Simulation summary

r2SCAN0 run on GeO2SnSr6 (#225) finished: cell volume = 1055 Å³, number of formula units Z = 4, volume per atom = 26.36 Å³
DFT-r2SCAN run on Co2CrZn (#123) finished: cell volume = 46.96 Å³, number of atoms in the cell = 4
OFR2 run on AuRuSnTi (#119) finished: cell volume = 130.7 Å³, number of formula units Z = 2
DFT-PBEsol run on ordered MgTe0.75Se0.25 (#215) finished: cell volume = 251.5 Å³, number of atoms in the cell = 8, volume per atom = 31.44 Å³
r2SCAN+rVV10 run on As2Cs2Sn (#72) finished: cell volume = 785.2 Å³, number of formula units Z = 4
HSE06+D3 run on Ga4Mn (#229) finished: cell volume (10 atoms) = 172.0 Å³
PET-OMAD-S (machine-learned potential) run on CuInTe2 (I-42d) finished: cell volume = 475.9 Å³, number of formula units Z = 4, volume per atom = 29.75 Å³
DFT-r2SCAN run on CdCuF4 (#140) finished: cell volume = 292.1 Å³, number of formula units Z = 4
DFT-r2SCAN run on Ba2MgMoO6 (Fm-3m) finished: cell volume (40 atoms) = 530.5 Å³, volume per atom = 13.26 Å³
DFT (LDA) run on Ba2CsI2P (#187) finished: cell volume = 244.3 Å³, number of atoms in the cell = 6
DFT-PBEsol run on Ag2NiSn (P4/nmm) finished: cell volume (8 atoms) = 128.9 Å³
DFT-HSE06 run on GeHf3O8 (#215) finished: cell volume = 125.7 Å³, number of formula units Z = 1
DFT-HSE06 run on Cu2I4Zn (#111) finished: cell volume (Z = 1) = 219.5 Å³
PET-OMAD-S (machine-learned potential) run on Al2SSe2 (#8) finished: cell volume = 233.7 Å³, number of atoms in the cell = 10
DFT-PBEsol run on La2NaS3SeTl (#6) finished: cell volume = 220.5 Å³, number of atoms in the cell = 8
r2SCAN+rVV10 run on CsCu2GaSe3 (Ama2) finished: cell volume (28 atoms) = 666.4 Å³, volume per atom = 23.80 Å³
DFT-PBEsol run on Ta4TiAl3 (Fmmm) finished: cell volume (32 atoms) = 531.5 Å³
r2SCAN+rVV10 run on AsN (#12) finished: cell volume (Z = 4) = 188.6 Å³, volume per atom = 23.58 Å³
DFT (LDA) run on Ag3Ni (#139) finished: cell volume = 116.1 Å³, number of formula units Z = 2, volume per atom = 14.51 Å³
PET-MAD-S 1.6 (machine-learned potential) run on ScTi3C4 (Cmmm) finished: cell volume = 172.3 Å³, number of atoms in the cell = 16
DFT (LDA) run on MnSSe (#10) finished: cell volume (6 atoms) = 101.7 Å³, volume per atom = 16.95 Å³
r2SCAN+rVV10 run on AlNb2V3 (#194) finished: cell volume (Z = 2) = 180.9 Å³
DFT-PBEsol run on Pd2InSn (P4/mmm) finished: cell volume = 146.0 Å³, number of formula units Z = 2
PET-OMAD-S (machine-learned potential) run on cubic Laves phase Mo2Zr finished: cell volume = 427.0 Å³, number of atoms in the cell = 24
DFT-r2SCAN run on Pd2AgSn8 (C2/m) finished: cell volume = 537.2 Å³, number of atoms in the cell = 22
PET-OMat-S+D3(BJ) (machine-learned potential) run on C3HfSi2 (#36) finished: cell volume (24 atoms) = 281.3 Å³
r2SCAN+D3(BJ)+SOC run on BaCaCu2Ga2 (P-3m1) finished: cell volume = 135.3 Å³, number of atoms in the cell = 6, volume per atom = 22.55 Å³
DFT-r2SCAN run on AgCuPdZn (#99) finished: cell volume (4 atoms) = 56.99 Å³, volume per atom = 14.25 Å³
PBE+D3(BJ) run on S5SeSn3 (#156) (remark: doubtful) finished: cell volume (Z = 1) = 207.2 Å³
DFT-r2SCAN run on CdI3Tl (#9) finished: cell volume = 843.8 Å³, number of atoms in the cell = 20
DFT-HSE06 run on Cu4La3Pd4 (#71) finished: cell volume = 437.0 Å³, number of atoms in the cell = 22, volume per atom = 19.86 Å³
DFT-r2SCAN run on Al4Co3Y3 (#62) finished: cell volume (Z = 4) = 718.4 Å³